Simulation summary

At the r²SCAN level, glaserite-type V2TmK3O8 shows a unit cell volume of 223.4 Å³, a number of atoms in the cell of 14 and a volume per atom of 15.96 Å³.